{"compound": "C₈H₇Br₂NO", "space_group": "P2₁/c, #14", "method": "r²SCAN+rVV10", "electron effective mass at 15° from the normal to the bc plane [m₀]": 8.8, "electron effective mass at 15° from the c axis [m₀]": 14, "electron effective mass along the b axis [m₀]": 14}
{"compound": "γ-vanadium dihydride", "space_group": "Fm3̄m, #225", "system": "neutral vacant hydrogen site (Va_H), supercell of 24 atoms", "method": "HSE06", "mean density of states in a window of roughly ±0.4 eV centred on EF [states/eV per atom]": 0.377}
{"compound": "PbSnS₂", "space_group": "P4/mmm, #123", "method": "r²SCAN", "E_form [eV per atom]": -0.54}
{"compound": "InN(101̄0) on top of SrO(100)", "method": "r²SCAN+rVV10 with HSE06 band edges", "VBO (film − the substrate) [eV]": 1.16, "CBO (film − the substrate) [eV]": -2.93}
{"compound": "ordered Mg₀.₅Zn₀.₅Ga₃", "space_group": "P4/mmm, #123", "method": "r²SCAN", "optical absorption per unit volume of a small spherical particle in water between 400 and 700 nm [μm²/μm³]": 6.6, "optical absorption per unit volume of a small spherical particle in water between 700 and 1350 nm [μm²/μm³]": 2.4}
{"compound": "Hf₅Ni₂Ir", "space_group": "I4/mcm, #140", "method": "r²SCAN", "density of states at the Fermi energy [per eV per atom]": 0.94}
{"compound": "InGa3P3Sb", "space_group": "P3m1", "method": "PBEsol+D3(BJ)", "lowest optical phonon frequency at Γ (imaginary shown as negative) [cm^-1]": 37.97}
{"compound": "BGa₂As₂Sb", "space_group": "P3m1, #156", "method": "r²SCAN", "CBM effective mass [m₀]": 0.20}
{"compound": "Bi₂Mn₂O₇", "space_group": "C2/m, #12", "method": "r²SCAN+U", "mean atomic volume [Å^3/atom]": 15.5}
{"compound": "Cu3Au-type VIr₃", "system": "(110)-oriented surface, outermost layer half a plane of Ir, subsurface VIr", "method": "r²SCAN", "direction-averaged surface stress (tensile positive) [N/m]": 1.4}
{"compound": "BaSF", "space_group": "C2/m, #12", "system": "cesium dopant on a barium site (Cs_Ba), 1/8 substitution", "method": "PBEsol", "cell spin magnetic moment [μ_B]": 1, "largest on-site spin moment [μ_B]": 0.097}
{"compound": "Pd5Ag", "space_group": "Cmmm", "system": "(010) surface, 5.9 Å film", "method": "r²SCAN", "vacuum work function [eV]": 5.11}